PBE run on AgCuO2 (C2/m) finished: conventional cell volume (8 atoms) = 107.8 Å³, volume per atom = 13.47 Å³
r²SCAN+U run on FeSnF6 (P-1) finished: conventional cell volume (Z = 1) = 109.9 Å³
PBEsol run on Ag2Te2Se (C2/m) finished: conventional cell volume (Z = 2) = 251.2 Å³
r²SCAN run on HfZr2O3 (P-62c) finished: conventional cell volume = 152.4 Å³, number of atoms in the cell = 12, volume per atom = 12.70 Å³
BEEF-vdW run on Ba3SiAlSn2 (Imm2) finished: conventional cell volume (14 atoms) = 491.5 Å³
r²SCAN run on PaBC (Cmcm) finished: conventional cell volume = 153.0 Å³, number of formula units Z = 4, volume per atom = 12.75 Å³
PBE run on InAlPSb (Pmm2) finished: conventional cell volume = 111.8 Å³, number of formula units Z = 1
r²SCAN run on HfAu2 (I4/mmm) finished: conventional cell volume = 110.1 Å³, number of atoms in the cell = 6